Q: What does r2SCAN meta-GGA give for Ta₅N₆ (P6₃/mcm, hexagonal)?
A: The orbital-resolved DOS at E_F for Ta 5d (eV⁻¹ per Ta atom) is 0.59 and the orbital-resolved DOS at E_F for N 2p (eV⁻¹ per N atom) is 0.13.

Q: What does r2SCAN + spin-orbit coupling give for Cu3ScS3 (R-3) (remark: The undoped crystal's own electrons and holes change the coefficient by 10 μV/K or more up to 10¹⁸ per cm³ at 900 K, and the second set's often at heavier doping and lower temperature too. Those values hang on the gap, and on giving electrons and holes the same relaxation time. r2SCAN usually makes a gap too narrow. HSE06 gives these bands a gap of 1.95 eV)?
A: The intrinsic a-axis conductivity normalised by the relaxation time τ at 600 K is 0.00013 ×10¹⁸ per Ω m s, the intrinsic a-axis conductivity normalised by the relaxation time τ at 900 K is 0.011 ×10¹⁸ per Ω m s, the undoped conductivity σ along lattice vector c divided by scattering time τ at 600 K is 0.00012 ×10¹⁸ per Ω m s and the undoped conductivity σ along lattice vector c divided by scattering time τ at 900 K is 0.010 ×10¹⁸ per Ω m s.

Task: estimate the r2SCAN meta-GGA result for YAgSe₂ (P-3m1, trigonal).
Answer: n-type DOS effective mass 2.4 m₀, conduction band effective density of states N_c at room temperature 9.3e+19 cm^-3, energy separation to the next conduction band 1.42 eV, hole eff. mass 0.46 m₀, density of states effective mass of holes 0.87 m₀ and valence band effective density of states N_v at room temperature 2e+19 cm^-3

Task: estimate the HSE06 hybrid DFT result for Sr₂La₂Ge₂O₉ (P2₁/c, monoclinic).
Answer: computed min. direct gap 5.28 eV

Task: estimate the HSE06 hybrid DFT result for GeAs₂Te₄ (C2/m, monoclinic).
Answer: computed min. direct gap 0.57 eV

Q: What does r2SCAN meta-GGA give for Ca3AgSn (Cmcm)?
A: The real permittivity ε′ at 633 nm is -8.2 and the imaginary part of the dielectric constant at a wavelength of 633 nm is 12.

Q: What does r2SCAN meta-GGA give for CoNiGa₂ (Cmcm, orthorhombic)?
A: The magnetic moment at the Co site is 1.12 Bohr magnetons and the magnetic moment at the Ni site is 0.29 Bohr magnetons.

Q: What does r2SCAN+rVV10 give for CuTc₂O₈ (P-1, triclinic)?
A: The slope of E_g versus pressure is -41.6 meV/GPa, the computed change in band gap per unit volumetric strain is 0.78 eV, the computed hydrostatic deformation potential of the lowest direct gap (dE/d ln V) is 0.93 eV, the slope of ln(magnetic moment) vs. ln(volume) is -0.01 and the bulk modulus is 18.8 GPa.